{"compound": "Cu₄CoNb", "space_group": "F4̄3m", "method": "HSEsol", "cell volume (24 atoms) [Å³]": 288.2, "volume per atom [Å³]": 12.01}
{"compound": "HfOsBe", "space_group": "Pnma", "method": "DFT (r2SCAN)", "cell volume [Å³]": 170.6, "number of formula units Z": 4}